Calculated properties

monoclinic SbAs3Te6 [P2_1/m] by r2SCAN with spin-orbit coupling => Eg (r2SCAN+SOC) 0.38 eV